[r²SCAN+rVV10] hexagonal NiAs (10-10) grown on WC-type ZrTe (10-10): work of separation = 0.38 J/m², shortest distance across = 2.97 Å, contact potential = 0.39 eV
[DFT-HSE06] BaGdCuTe3 in No. 63: calculated band gap = 1.20 eV
[DFT-HSE06] amorphous La2Hf2O7, Ru on Hf's site, mean over sites (remark: this method failed its lab check; a learned potential made the glass): transition level above valence band (-1/-2) = 3.39 eV, transition level below conduction band (-1/-2) = 1.94 eV
[DFT-PBEsol] SrGa2O4 in No. 4: calculated band gap = 3.05 eV; vs experiment: SrGa2O4 (phase not stated): optical gap 4.7 eV (optical absorption)
[r²SCAN+rVV10] Cs3Bi3NpSe8 in No. 166: net moment = 0.00 μB/atom
[DFT-r2SCAN] Ba2RhPd3Sn4 in No. 115: mean Bader basin volume (Ba) = 26.0 Å³, mean Bader basin volume (Rh) = 23.3 Å³, mean Bader basin volume (Pd) = 23.9 Å³, mean Bader basin volume (Sn) = 23.9 Å³
[DFT-r2SCAN] Ti4Mn2AlC5 in No. 194: shear modulus = 153 GPa, Young's modulus = 369 GPa
[DFT-r2SCAN] CaAuGa3 in Cmcm: states at the Fermi level = 0.31 per eV per atom
[DFT-r2SCAN] YbSnTeO6 in No. 149: states at the Fermi level = 0.45 per eV per atom
[DFT-r2SCAN] Ba3In3Al in No. 12 (remark: metallic, and in good metals electrons carry most of the heat): bulk over shear modulus = 1.86, longitudinal sound speed = 3.02 km/s, transverse sound speed = 1.69 km/s, mean sound speed = 1.88 km/s, Debye temperature = 169 K, minimum lattice thermal conductivity = 0.32 W/(m K)
[r²SCAN+rVV10] PbO/WO3-doped TiO2 glass (8 mol% PbO and 8 mol% WO3) (remark: a learned potential made the glass): harmonic heat capacity (100 K) = 0.204 J/(g K), harmonic heat capacity (150 K) = 0.319 J/(g K), harmonic heat capacity (200 K) = 0.410 J/(g K), harmonic heat capacity (250 K) = 0.480 J/(g K), harmonic heat capacity (300 K) = 0.531 J/(g K), harmonic heat capacity (400 K) = 0.598 J/(g K)
[DFT-HSE06] Sr3HgPtO6 in No. 167: calculated least direct gap = 2.72 eV, calculated band gap with spin-orbit coupling = 2.43 eV, calculated least direct gap with spin-orbit coupling = 2.52 eV
[DFT-r2SCAN] Sr2ZrTaO6 in Fm-3m, -1.5% uniaxial strain along [110], other dimensions held: density of states within about 0.2 eV of the Fermi level = 0.193 states/eV per atom, energy relative to the unstrained cell = 2.837 meV/atom, uniaxial stress, positive in tension = -4.504 GPa
[DFT (LDA)] ordered Cs2S0.5Se0.5 in No. 166: calculated smallest direct gap = 2.030 eV
[PET-OMat-S+D3(BJ) (machine-learned potential)] Y2InGaAl3P7 in No. 8: energy of formation = -0.56 eV/atom
[DFT-r2SCAN] ZrGaSi in No. 63: interband ε2 (0.5 eV) = 45, interband ε2 (0.75 eV) = 25, interband ε2 (1 eV) = 22, interband ε2 (1.25 eV) = 17, interband ε2 (1.5 eV) = 17, interband ε2 (2 eV) = 18